Calculated properties

MgGeN2 (space group P3m1), -0.75% biaxial strain in the (0001) plane by PBEsol on HSE06 bands+SOC -> directionally averaged electron mobility at 300 K 580.5 cm2/V·s, average in-plane electron mobility at 300 K (strain plane) 626.3 cm2/V·s, mobility of electrons along the normal to the strained plane at T = 300 K 489.1 cm2/V·s
zinc-blende aluminium arsenide (space group F-43m), uniaxial strain ε = +0.5% along [111] by PBEsol on HSE06 bands+SOC -> directionally averaged electron mobility at 300 K 458.3 cm2/V·s, electron mobility along the stress direction at 300 K 477.2 cm2/V·s, average electron mobility perpendicular to the stress at 300 K 448.8 cm2/V·s, orientation-averaged mobility of holes at 300 K 205.8 cm2/V·s, μh along the stress axis at 300 K 119.8 cm2/V·s, mean hole mobility transverse to the applied stress at 300 K 248.9 cm2/V·s; vs measured: unstrained AlAs (F-43m): hole mobility = 200 cm²/(V s) (291 K); unstrained AlAs (zincblende, F-43m): electron mobility = 280 cm²/(V s) (300 K)
tetragonal ordered AlP0.5As0.5 (space group P-4m2), (001) in-plane biaxial strain of -1% by PBEsol on HSE06 bands+SOC -> directionally averaged electron mobility at 300 K 646.0 cm2/V·s, average in-plane electron mobility at 300 K (strain plane) 544.1 cm2/V·s, mobility of electrons along the normal to the strained plane at T = 300 K 849.8 cm2/V·s, orientation-averaged mobility of holes at 300 K 208.8 cm2/V·s
trigonal GaBPSb (space group P3m1), uniaxial strain ε = -1.5% along [0001] by PBEsol on HSE06 bands+SOC -> directionally averaged electron mobility at 300 K 221.6 cm2/V·s, electron mobility along the stress direction at 300 K 66.45 cm2/V·s, average electron mobility perpendicular to the stress at 300 K 299.1 cm2/V·s, orientation-averaged mobility of holes at 300 K 1905 cm2/V·s, μh along the stress axis at 300 K 813.6 cm2/V·s, mean hole mobility transverse to the applied stress at 300 K 2450 cm2/V·s